compound & symmetry & functional & result & expt. \\
\hline
CoMn4O4(PO4) & No. 119 & DFT-r2SCAN & crystal density 4.79 g/cm^3; cohesive energy 5.01 eV atom⁻¹; density of states at the Fermi energy 0.12 per eV per atom & - \\
LiSrBi & No. 62 & DFT-r2SCAN & crystal density 5.79 g/cm^3; E_compound − E_competing phases -77 meV/atom; cohesive energy 2.89 eV atom⁻¹ & - \\
cubic CsSnBr3 & Pm-3m & r2SCAN+rVV10 & crystal density 4.24 g/cm^3; E_compound − E_competing phases 6 meV/atom; cohesive energy 3.09 eV atom⁻¹ & - \\
TaBS4 & No. 141 & DFT-r2SCAN & crystal density 5.10 g/cm^3; E_compound − E_competing phases 135 meV/atom; cohesive energy 5.02 eV atom⁻¹ & - \\
Zr3Al3C5 & No. 160 & DFT-r2SCAN & crystal density 5.11 g/cm^3; E_compound − E_competing phases 29 meV/atom; cohesive energy 6.65 eV atom⁻¹; density of states at the Fermi energy 0.09 per eV per atom & Zr3Al3C5 (P63/mmc): density = 5.02 g/cm³ (ceramic) \\
Li3As & No. 225 & DFT-r2SCAN & crystal density 2.832 g/cm^3 & Li3As (hexagonal, P63/mmc): density = 2.42 g/cm³ (calculated from crystal structure) \\
perovskite ThTaN3 & - & r2SCAN+rVV10 & crystal density 11.49 g/cm^3; E_compound − E_competing phases 227 meV/atom; cohesive energy 7.37 eV atom⁻¹ & - \\
Mg2RhSb & No. 225 & DFT-r2SCAN & crystal density 6.19 g/cm^3; density of states at the Fermi energy 0.342 per eV per atom & - \\
BeSc2S4 & No. 164 & DFT-r2SCAN & crystal density 2.80 g/cm^3; E_compound − E_competing phases 104 meV/atom; cohesive energy 5.20 eV atom⁻¹ & - \\
Cs2KSbF6 & R3 & DFT-r2SCAN & crystal density 4.25 g/cm^3; cohesive energy 3.81 eV atom⁻¹ & - \\
Cs4CoS2I2 & No. 71 & r2SCAN+rVV10 & crystal density 4.13 g/cm^3; E_compound − E_competing phases 53 meV/atom; cohesive energy 3.25 eV atom⁻¹ & - \\
NaCu(SO4)F & No. 15 & DFT-r2SCAN & crystal density 3.59 g/cm^3; E_compound − E_competing phases -8 meV/atom; cohesive energy 4.21 eV atom⁻¹ & - \\
Si5B2O13 & C2 & r2SCAN+rVV10 & crystal density 2.23 g/cm^3; cohesive energy 6.58 eV atom⁻¹ & - \\
Ta2NbCN2 & No. 187 & DFT-PBEsol & crystal density 12.64 g/cm^3; nearest-neighbor distance averaged over all atoms 2.216 Å; unit-cell parameter a 2.961 Å; c 8.559 Å; mean bond length between the Nb site and its 6 nearest neighbours 2.214 Å & - \\
CaMn2Bi2 & No. 164 & r2SCAN+rVV10 & crystal density 6.82 g/cm^3; E_compound − E_competing phases 8 meV/atom; cohesive energy 3.25 eV atom⁻¹ & - \\
Mo3B2Se9 & No. 189 & r2SCAN+D4 & crystal density 5.71 g/cm^3; E_compound − E_competing phases 45 meV/atom & - \\
MgBe2H6 & No. 15 & DFT-r2SCAN & crystal density 1.03 g/cm^3; E_compound − E_competing phases 17 meV/atom; cohesive energy 2.72 eV atom⁻¹ & - \\
K5Ba5Cu12Te20 & No. 99 & DFT-r2SCAN & crystal density 5.77 g/cm^3; cohesive energy 3.31 eV atom⁻¹; density of states at the Fermi energy 0.313 per eV per atom & - \\
MgB2N2 & No. 166 & DFT-r2SCAN & crystal density 3.40 g/cm^3; E_compound − E_competing phases 409 meV/atom; cohesive energy 5.43 eV atom⁻¹ & - \\
TlPb2LuS4 & Cmmm & r2SCAN+rVV10 & crystal density 7.52 g/cm^3; E_compound − E_competing phases 14 meV/atom; cohesive energy 4.35 eV atom⁻¹ & - \\
SrRhSn2 & Cmcm & DFT-r2SCAN & crystal density 6.90 g/cm^3; cohesive energy 4.12 eV atom⁻¹; density of states at the Fermi energy 0.49 per eV per atom & - \\
In3ICl2 & No. 12 & r2SCAN+rVV10 & crystal density 4.83 g/cm^3; cohesive energy 2.84 eV atom⁻¹ & - \\
Li2IrSi3 & No. 194 & DFT-r2SCAN & crystal density 5.70 g/cm^3; E_compound − E_competing phases -27 meV/atom; cohesive energy 4.56 eV atom⁻¹; density of states at the Fermi energy 0.24 per eV per atom & - \\
LiMnVO4 & No. 63 & DFT-r2SCAN & crystal density 3.76 g/cm^3; E_compound − E_competing phases -10 meV/atom; cohesive energy 5.42 eV atom⁻¹ & - \\
alpha2-Ti3Al & - & DFT-r2SCAN & crystal density 4.28 g/cm^3; cohesive energy 4.71 eV atom⁻¹; density of states at the Fermi energy 0.528 per eV per atom & density = 4.2 g/cm³ \\
TcRhSi2 & No. 4 & DFT-r2SCAN & crystal density 8.03 g/cm^3; cohesive energy 5.91 eV atom⁻¹; density of states at the Fermi energy 0.172 per eV per atom & - \\
RbKO & No. 166 & r2SCAN+rVV10 & crystal density 3.37 g/cm^3; E_compound − E_competing phases 9 meV/atom; cohesive energy 2.70 eV atom⁻¹ & - \\
Rb2CaFeF6 & Immm & r2SCAN+U & crystal density 3.96 g/cm^3; E_compound − E_competing phases 0 meV/atom & - \\
rock-salt SnSb & - & DFT-PBEsol & crystal density 7.09 g/cm^3; density of states at the Fermi energy 0.42 per eV per atom & density = 6.94 g/cm³ (B1) \\
LiBF4 & I-42m & DFT-r2SCAN & crystal density 2.52 g/cm^3; cohesive energy 5.03 eV atom⁻¹ & LiBF4 (orthorhombic): density = 1.967 g/cm³ \\
CrSeCl & R3m & DFT-r2SCAN & crystal density 4.19 g/cm^3; E_compound − E_competing phases 11 meV/atom; cohesive energy 3.59 eV atom⁻¹ & - \\
TlLuS2 & No. 166 & DFT-r2SCAN & crystal density 7.35 g/cm^3; cohesive energy 4.76 eV atom⁻¹ & - \\